DFT results

## Ca-Cu-Al compound Ca12Cu6Al (space group Im-3, no. 204)
r2SCAN meta-GGA results
density of electronic states at εF: 0.74 per eV per atom

## ZrCuAl2 (space group R-3m)
r2SCAN meta-GGA results
remark: metallic, and in good metals electrons carry most of the heat
bulk-to-shear modulus ratio: 1.40
compressional wave velocity: 6.82 km/s
S-wave velocity VS: 4.12 km/s
vm: 4.56 km/s
ΘD: 538 K
κph,min: 1.3 W/m·K

## Pt2Te3S (space group C2/m)
r2SCAN+rVV10 results
remark: metallic, and in good metals electrons carry most of the heat
bulk-to-shear modulus ratio: 1.66
compressional wave velocity: 2.47 km/s
S-wave velocity VS: 1.43 km/s
vm: 1.59 km/s
ΘD: 159 K
κph,min: 0.34 W/m·K

## K4EuGe2Se6 (space group C2, no. 5)
r2SCAN+rVV10 results
VBM offset between the two spin channels: 2.07 eV
opposite-spin conduction band edge above the CBM: 0.02 eV